DFT (PBEsol) run on monoclinic Ga3In3P2Sb4 [Cm, monoclinic], (001) biaxial strain, ε = +3% finished: longest P bond length in the first coordination shell = 2.688 Å, strain along the (001) plane normal = -1.737 %